Simulation summary

Calculations on Ba$_3$SrSi$_8$O$_8$N$_8$ (P1, triclinic) with DFT (r2SCAN) yield an elastic constant (C11) of 248 GPa, an elastic constant (C12) of 39.9 GPa, an elastic constant (C13) of 31.4 GPa, an elastic constant (C22) of 132 GPa, an elastic constant (C23) of 57.7 GPa and an elastic constant (C33) of 175 GPa. Calculations on Fe(SO$_4$)$_2$ (P1, triclinic) with r2SCAN+U yield an elastic constant (C44) of 22.5 GPa, an elastic constant (C55) of 21.3 GPa, an elastic constant (C66) of 28.1 GPa, an elastic constant (C14) of 4.5 GPa, an elastic constant (C15) of 3.4 GPa and an elastic constant (C16) of 1.3 GPa. With DFT (r2SCAN), we obtain for MnAgZn$_3$ (Cmcm, orthorhombic) an elastic constant (C11) of 179 GPa, an elastic constant (C12) of 43.8 GPa, an elastic constant (C13) of 52.3 GPa, an elastic constant (C22) of 190 GPa, an elastic constant (C23) of 78.3 GPa and an elastic constant (C33) of 182 GPa. With r2SCAN+rVV10, we obtain for NaNbO(SeO$_3$)$_2$ (Cmc2$_1$, orthorhombic) an elastic constant (C11) of 59.6 GPa, an elastic constant (C12) of 25.5 GPa, an elastic constant (C13) of 17.1 GPa, an elastic constant (C22) of 52.9 GPa, an elastic constant (C23) of 14.8 GPa and an elastic constant (C33) of 167 GPa. Calculations on TaWMn$_4$ (P$\bar{3}$m1, trigonal) with DFT (r2SCAN) yield an elastic constant (C11) of 270 GPa, an elastic constant (C12) of 20.6 GPa, an elastic constant (C13) of 63.4 GPa, an elastic constant (C33) of 320 GPa, an elastic constant (C44) of 105 GPa and an elastic constant (C14) of 2.0 GPa. Calculations on DyCuPb (P63mc) with DFT (r2SCAN) yield an elastic constant (C11) of 152 GPa, an elastic constant (C12) of 61.6 GPa, an elastic constant (C13) of 41.7 GPa, an elastic constant (C33) of 123 GPa and an elastic constant (C44) of 62.0 GPa. With DFT (r2SCAN), we obtain for YTaCo$_2$Sb$_2$ (Pmn2$_1$, orthorhombic) an elastic constant (C11) of 240 GPa, an elastic constant (C12) of 94.9 GPa, an elastic constant (C13) of 63.1 GPa, an elastic constant (C22) of 203 GPa, an elastic constant (C23) of 58.5 GPa and an elastic constant (C33) of 266 GPa. Calculations on Sr$_4$PtZr$_3$O$_{12}$ (P$\bar{1}$, triclinic) with DFT (r2SCAN) yield an elastic constant (C11) of 270 GPa, an elastic constant (C12) of 131 GPa, an elastic constant (C13) of 104 GPa, an elastic constant (C22) of 261 GPa, an elastic constant (C23) of 94.1 GPa and an elastic constant (C33) of 312 GPa. With DFT (r2SCAN), we obtain for HfTiIn$_2$ (P4/mmm, tetragonal) an elastic constant (C11) of 184 GPa, an elastic constant (C12) of 44.1 GPa, an elastic constant (C13) of 71.4 GPa, an elastic constant (C33) of 146 GPa, an elastic constant (C44) of 80.4 GPa and an elastic constant (C66) of 37.6 GPa. With r2SCAN+U, we obtain for CaNi$_2$O$_4$ (P2/c, monoclinic) an elastic constant (C46) of 10.0 GPa. Calculations on VTe2 (C2/m) with r2SCAN+rVV10 yield an elastic constant (C11) of 47.8 GPa, an elastic constant (C12) of 28.4 GPa, an elastic constant (C13) of 23.7 GPa, an elastic constant (C22) of 88.5 GPa, an elastic constant (C23) of 22.9 GPa and an elastic constant (C33) of 70.1 GPa. Calculations on Mg$_2$Zn$_3$Ga$_3$ (Pmmm, orthorhombic) with DFT (r2SCAN) yield an elastic constant (C11) of 121 GPa, an elastic constant (C12) of 43.4 GPa, an elastic constant (C13) of 40.9 GPa, an elastic constant (C22) of 117 GPa, an elastic constant (C23) of 39.1 GPa and an elastic constant (C33) of 109 GPa. Calculations on Hf$_4$CP$_2$N (P$\bar{3}$m1, trigonal) with DFT (r2SCAN) yield an elastic constant (C11) of 337 GPa, an elastic constant (C12) of 99.8 GPa, an elastic constant (C13) of 128 GPa, an elastic constant (C33) of 392 GPa, an elastic constant (C44) of 171 GPa and an elastic constant (C14) of -0.3 GPa. Calculations on CsMg$_2$P$_3$O$_{10}$ (Pbcn, orthorhombic) with DFT (r2SCAN) yield an elastic constant (C11) of 101 GPa, an elastic constant (C12) of 37.9 GPa, an elastic constant (C13) of 50.6 GPa, an elastic constant (C22) of 55.5 GPa, an elastic constant (C23) of 48.9 GPa and an elastic constant (C33) of 98.5 GPa. With DFT (r2SCAN), we obtain for Sr$_2$ZnAl (Amm2, orthorhombic) an elastic constant (C11) of 81.3 GPa, an elastic constant (C12) of 7.1 GPa, an elastic constant (C13) of 11.7 GPa, an elastic constant (C22) of 51.1 GPa, an elastic constant (C23) of 24.4 GPa and an elastic constant (C33) of 43.3 GPa. With DFT (r2SCAN), we obtain for Y$_2$AgSi (Amm2, orthorhombic) an elastic constant (C11) of 131 GPa, an elastic constant (C12) of 60.3 GPa, an elastic constant (C13) of 52.8 GPa, an elastic constant (C22) of 116 GPa, an elastic constant (C23) of 43.1 GPa and an elastic constant (C33) of 140 GPa.